formula, space group, case, method, remark, result
Ca₃Ir₂Zn₉, Immm, -, r2SCAN, -, resistivity–mean free path product along the worst axis 28.4 ×10⁻¹⁶ Ω m²
BaO₂, Cmce, hole carriers, HSE06+SOC, "The holes are so heavy that they may hop rather than move in bands, which the calculation assumes", Seebeck coefficient S at T = 900 K and doping concentration 1e+18 cm⁻³ 811 μV K⁻¹; Seebeck coefficient S at T = 900 K and doping concentration 1e+19 cm⁻³ 613 μV K⁻¹; Seebeck coefficient S at T = 900 K and doping concentration 1e+20 cm⁻³ 415 μV K⁻¹; Seebeck coefficient S at T = 900 K and doping concentration 1e+21 cm⁻³ 219 μV K⁻¹
B₁₂CaSn, Fm3̄m, "neutral Snᵢ, relative to the pure elements, supercell of 56 atoms", r2SCAN, -, formation energy 5.67 eV
NaRbS, P4/nmm, electron carriers, r2SCAN+SOC, -, Seebeck coefficient S at T = 900 K and doping concentration 1e+18 cm⁻³ -486 μV K⁻¹; Seebeck coefficient S at T = 900 K and doping concentration 1e+19 cm⁻³ -290 μV K⁻¹; Seebeck coefficient S at T = 900 K and doping concentration 1e+20 cm⁻³ -120 μV K⁻¹
Cs₂GeHgTe₆Zn₂, C2/c, -, r2SCAN, -, rigidity modulus 9 GPa; Young's modulus E 24 GPa
"crystalline Ru₃Mo/a-Al₂O₃ interface, with 2 interfacial O atoms per nm²", -, -, r2SCAN with HSE06 band edges, a learned potential made the glass; doubtful, φ_Bp 3.895 eV
C₁₆H₁₆O₆, P1̄, -, r2SCAN+rVV10 shifted to the HSE06 gap, -, n_∞ 1.75; clamped-ion dielectric permittivity ε(∞) 3.06; refractive index at 589 nm 1.81; static electronic birefringence 0.408; birefringence at 589 nm 0.479; reciprocal dispersive power 17
RuTa₁₅, Pm3̄m, -, r2SCAN, -, bulk elastic modulus 211 GPa
Fm3̄m InTe(111) on a P6₃/mmc SrAgP(0001) substrate, -, -, r2SCAN+rVV10, this method failed a lab check: work of separation, work of interfacial separation 1.09 J m-2
Sr5Sc2Nb3Te5, I4/mmm, -, PBEsol, -, theoretical density 5.29 g/cm^3; energy above the convex hull of competing phases 65 meV atom⁻¹; total DOS at the Fermi energy 0.56 per eV per atom
Mg2V2O7, P-1, -1% biaxial strain in the (010) plane, r2SCAN, -, "lowest optical phonon frequency at Γ (imaginary shown as negative) 71.00 cm^-1; relative permittivity ε_r (electronic contribution, averaged over directions) 3.785; orientationally averaged refractive index in the long-wavelength limit 1.946"
AuBr₅Cs₂, I4mm, -, r2SCAN+rVV10 shifted to the HSE06 gap, -, n_o(589 nm) 2.10; refractive index n_c at 589 nm 2.02
C₉H₁₃NO₁₀, P1̄, -, r2SCAN+rVV10 shifted to the HSE06 gap, -, n_∞ 1.63; clamped-ion dielectric permittivity ε(∞) 2.66; refractive index at 589 nm 1.65; static electronic birefringence 0.299; birefringence at 589 nm 0.319; reciprocal dispersive power 39
Cu₃N, P6₃22, in the Ni₃N lattice, PBEsol, -, lowest optical phonon frequency at Γ (imaginary shown as negative) -29.09 cm^-1
Ni15O28, P-1, -, r2SCAN+U, -, net spin moment 0.02 μB/atom
Nb4Mn3Fe, Pmmm, -, PET-OMat-S (machine-learned potential), -, bulk elastic modulus 193 GPa